Simulation summary

[r2SCAN with HSE06 band edges] TaV2 on Si(111) (remark: this method failed its lab check): n-SBH = 0.38 eV, p-SBH = 0.74 eV